Computed values

DFT-PBE run on La₃IrIn in #221 finished: total magnetic moment = 0.00 μB per formula unit
DFT (r2SCAN) run on Sc₄NbS₈ in #166 finished: total magnetic moment = 0.00 μB per formula unit
r2SCANh run on ordered inverse spinel Zn₂TiO₄ finished: total magnetic moment = 0.00 μB per formula unit
HSEsol run on BaYZrN₃ in #15 finished: total magnetic moment = 0.00 μB per formula unit
DFT (r2SCAN) run on Mg₁₄ZrAl in #187 finished: total magnetic moment = 0.34 μB per formula unit
DFT (r2SCAN) run on NbMnSi in #129 finished: total magnetic moment = 2.2 μB per formula unit
DFT-PBEsol run on rhombohedral LaCrO₃ finished: total magnetic moment = 0.00 μB per formula unit
hybrid DFT (HSE06) run on NaLi2NbO4 in Pmn21 finished: total magnetic moment = 0.00 μB per formula unit